{"compound": "CuS₂Y", "space_group": "#115", "method": "LAK", "volume of the conventional unit cell [Å³]": 96.82, "number of atoms in the cell": 4, "volume per atom [Å³]": 24.20}